First-principles data

Crystal & Symmetry & System & Theory & Result \\
\hline
Hf3Pd2Pt & P21/m & - & r²SCAN & energy above hull 5 meV/atom; cohesive energy 6.36 eV/atom; states at Fermi level 0.62 per eV per atom; unenhanced Sommerfeld coefficient 8.76 mJ/(mol K²); density 14.08 g/cm³; formation energy with spin-orbit coupling -0.865 eV/atom \\
Mg2Rh6N & Fm-3m & - & r²SCAN & energy above hull 56 meV/atom; cohesive energy 4.81 eV/atom; states at Fermi level 0.66 per eV per atom; unenhanced Sommerfeld coefficient 13.95 mJ/(mol K²); density 9.32 g/cm³ \\
PdGaF6 & P-1, #2 & - & r²SCAN & vibrational entropy (50 K) 11.2 J/(mol K); vibrational entropy (100 K) 44.8 J/(mol K); vibrational entropy (200 K) 119.2 J/(mol K); vibrational entropy (298 K) 180.0 J/(mol K); vibrational entropy (600 K) 304.8 J/(mol K); vibrational entropy (1000 K) 404.0 J/(mol K) \\
Ca2Rh5InGe2 & P4/mbm, #127 & - & r²SCAN & energy above hull 0.0 meV/atom; cohesive energy 4.84 eV/atom; states at Fermi level 0.36 per eV per atom; unenhanced Sommerfeld coefficient 8.5 mJ/(mol K²); density 8.30 g/cm³ \\
Y5HfN6 & C2/m, #12 & - & r²SCAN & energy above hull 0.0 meV/atom; cohesive energy 6.62 eV/atom; states at Fermi level 0.12 per eV per atom; unenhanced Sommerfeld coefficient 3.5 mJ/(mol K²); density 6.99 g/cm³; formation energy with spin-orbit coupling -1.979 eV/atom \\
ZrCuIn & P-62m, #189 & - & r²SCAN & energy above hull 17 meV/atom; cohesive energy 4.31 eV/atom; states at Fermi level 0.37 per eV per atom; unenhanced Sommerfeld coefficient 2.61 mJ/(mol K²); density 8.10 g/cm³ \\
CaScIrO6 & P-31c, #163 & - & r²SCAN & vibrational entropy (50 K) 13.5 J/(mol K); vibrational entropy (100 K) 45.0 J/(mol K); vibrational entropy (200 K) 116.1 J/(mol K); vibrational entropy (298 K) 178.2 J/(mol K); vibrational entropy (600 K) 313.2 J/(mol K); vibrational entropy (1000 K) 422.1 J/(mol K) \\
ScMg2Pd3 & Cmmm, #65 & - & r²SCAN & energy above hull 0.0 meV/atom; cohesive energy 4.09 eV/atom; states at Fermi level 0.43 per eV per atom; unenhanced Sommerfeld coefficient 6.06 mJ/(mol K²); density 6.93 g/cm³ \\
Ba3CrSn2O9 & C2/m, #12 & - & r2SCAN+U & isochoric heat capacity (50 K) 52 J/(mol K); isochoric heat capacity (100 K) 146 J/(mol K); isochoric heat capacity (200 K) 258 J/(mol K); isochoric heat capacity (298 K) 308 J/(mol K); isochoric heat capacity (600 K) 354 J/(mol K); isochoric heat capacity (1000 K) 366 J/(mol K) \\
Ti2WO6 & C2/m, #12 & - & r2SCAN+U & vibrational entropy (50 K) 7.2 J/(mol K); vibrational entropy (100 K) 30.6 J/(mol K); vibrational entropy (200 K) 92.7 J/(mol K); vibrational entropy (298 K) 153.0 J/(mol K); vibrational entropy (600 K) 286.2 J/(mol K); vibrational entropy (1000 K) 395.1 J/(mol K) \\
Ni5Pt6Sn & Immm, #71 & - & r²SCAN & energy above hull 27 meV/atom; cohesive energy 5.23 eV/atom; states at Fermi level 0.92 per eV per atom; unenhanced Sommerfeld coefficient 26.0 mJ/(mol K²); density 15.85 g/cm³; formation energy with spin-orbit coupling -0.167 eV/atom \\
Ga2Al2N3Sb & Cmm2, #35 & - & r²SCAN & lowest optical phonon at the zone centre (negative if imaginary) 97.78 cm⁻¹; mean linear thermal expansion coefficient at 300 K 7.872 10⁻⁶/K; mean Grüneisen parameter at 300 K 1.296; heat capacity at constant pressure at 300 K 164.16 J/(mol K); entropy at 298.15 K 177.04 J/(mol K) \\
ScFe2B2C & I4/mmm & - & r²SCAN & energy above hull 124 meV/atom; cohesive energy 5.91 eV/atom; states at Fermi level 0.29 per eV per atom; unenhanced Sommerfeld coefficient 4.02 mJ/(mol K²); density 5.07 g/cm³ \\
YPdPt & Cmcm, #63 & - & r²SCAN & energy above hull 41 meV/atom; cohesive energy 5.69 eV/atom; states at Fermi level 0.29 per eV per atom; unenhanced Sommerfeld coefficient 2.04 mJ/(mol K²); density 11.41 g/cm³; formation energy with spin-orbit coupling -1.037 eV/atom \\
Ti4NiCu & P4/mmm, #123 & - & r²SCAN & energy above hull 1 meV/atom; cohesive energy 4.74 eV/atom; states at Fermi level 0.58 per eV per atom; unenhanced Sommerfeld coefficient 8.16 mJ/(mol K²); density 5.85 g/cm³ \\
Pt3InGa2 & P21/m, #11 & - & r²SCAN & energy above hull 58 meV/atom; cohesive energy 4.82 eV/atom; states at Fermi level 0.24 per eV per atom; unenhanced Sommerfeld coefficient 3.36 mJ/(mol K²); density 13.36 g/cm³; formation energy with spin-orbit coupling -0.597 eV/atom \\
Sc3TlB & Pm-3m, #221 & - & r²SCAN & vibrational entropy (50 K) 21.5 J/(mol K); vibrational entropy (100 K) 59.5 J/(mol K); vibrational entropy (200 K) 118.5 J/(mol K); vibrational entropy (298 K) 161.0 J/(mol K); vibrational entropy (600 K) 242.5 J/(mol K); vibrational entropy (1000 K) 305.0 J/(mol K) \\
CaYPt & P-62m, #189 & - & r²SCAN & energy above hull 71 meV/atom; cohesive energy 4.82 eV/atom; states at Fermi level 1.04 per eV per atom; unenhanced Sommerfeld coefficient 7.35 mJ/(mol K²); density 6.98 g/cm³; formation energy with spin-orbit coupling -0.841 eV/atom \\
MnSi6 & Cmcm, #63 & same cell size and shape as MnAl6 & PBEsol+DMFT & electronic heat capacity coefficient γ 16.009 mJ/(mol K²) \\
Pd4Ga & Fdd2, #43 & - & r²SCAN & energy above hull 69 meV/atom; cohesive energy 4.19 eV/atom; states at Fermi level 0.46 per eV per atom; unenhanced Sommerfeld coefficient 5.40 mJ/(mol K²); density 11.03 g/cm³ \\
Ba2Sn2Sb3 & C2/m & - & r2SCAN+rVV10 & energy above hull 55 meV/atom; cohesive energy 3.52 eV/atom; states at Fermi level 0.21 per eV per atom; unenhanced Sommerfeld coefficient 3.43 mJ/(mol K²); density 5.85 g/cm³; formation energy with spin-orbit coupling -0.701 eV/atom \\
YNiZn3 & P21/m, #11 & - & PBEsol+DMFT & electronic heat capacity coefficient γ 8.010 mJ/(mol K²) \\
Cu2NiS4 & Imma & - & r²SCAN & energy above hull 89 meV/atom; cohesive energy 3.73 eV/atom; states at Fermi level 0.60 per eV per atom; unenhanced Sommerfeld coefficient 10.01 mJ/(mol K²); density 4.66 g/cm³ \\
Hf3IrGa3 & Cmcm & - & r²SCAN & energy above hull 89 meV/atom; cohesive energy 5.61 eV/atom; states at Fermi level 0.51 per eV per atom; unenhanced Sommerfeld coefficient 8.40 mJ/(mol K²); density 12.65 g/cm³; formation energy with spin-orbit coupling -0.659 eV/atom \\